{"compound": "Be2Si5N8(111)", "space_group": "P-42m, no. 111", "method": "r2SCAN", "remark": "may be polar", "surface energy per unit area [J m-2]": 3.12}
{"compound": "Pb2NiTeO6", "space_group": "C2/m", "system": "(001) surface", "method": "r2SCAN", "remark": "perhaps lowered by a distortion", "surface energy per unit area [J m-2]": 1.08}